Task: estimate the WC result for CaYIrRh3 in R3m, No. 160 (remark: doubtful: it includes the strain energy of another functional's geometry).
Answer: energy of mixing from CaYIr4 and CaYRh4 in the F-43m structure -5.772 meV/atom